Q: What does MACE-MPA-0 (machine-learned potential) give for ScInO₃ (space group R3c)?
A: The cell volume (hexagonal axes) is 378.7 Å³ and the number of atoms in the cell is 30.

Task: estimate the DFT (LDA) result for Li3ReO4 (space group I-42m).
Answer: cell volume 166.9 Å³, number of formula units Z 2 and volume per atom 10.43 Å³

Task: estimate the MACE-MPA-0 (machine-learned potential) result for Pb₄SnTe₅ (space group R3̄m).
Answer: cell volume (hexagonal axes) 1047 Å³, number of atoms in the cell 30 and volume per atom 34.89 Å³

Q: What does DFT-r2SCAN give for Ta₃W₅ (space group P4/mmm)?
A: The cell volume (8 atoms) is 132.6 Å³ and the volume per atom is 16.57 Å³.

Task: estimate the DFT-PBE result for YBa₂Cu₃O₇ (space group Pmmm).
Answer: cell volume 179.2 Å³ and number of formula units Z 1

Task: estimate the r²SCAN+rVV10+SOC result for MgIr₂Pb₂ (space group Pmmn).
Answer: cell volume (10 atoms) 200.3 Å³

Q: What does DFT-r2SCAN give for KVBr₃ (space group Pnma)?
A: The cell volume is 592.2 Å³, the number of formula units Z is 4 and the volume per atom is 29.61 Å³.

Q: What does SevenNet-0 (machine-learned potential) give for Mg2Hg2SeTe3 (space group Pm)?
A: The cell volume (8 atoms) is 271.9 Å³ and the volume per atom is 33.99 Å³.

Task: estimate the MACE-MPA-0 (machine-learned potential) result for MgPd₂Sb (space group Immm).
Answer: cell volume (Z = 2) 138.4 Å³

Task: estimate the DFT-PBEsol result for Nb₅Ge (space group Cmmm).
Answer: cell volume (12 atoms) 204.1 Å³

Q: What does SevenNet-l3i5 (machine-learned potential) give for ZrVWC2 (space group R3m)?
A: The cell volume (hexagonal axes, 15 atoms) is 187.3 Å³.

Q: What does PET-MAD-S 1.6 (machine-learned potential) give for HfZrNb₂N₄ (space group P3m1)?
A: The cell volume is 89.60 Å³ and the number of formula units Z is 1.